Calculated properties

With r²SCAN+rVV10, we obtain for Li2Ca3Cl8 (Cmce) an energy above hull of 36 meV/atom, a cohesive energy of 4.13 eV/atom and a density of 2.12 g/cm³.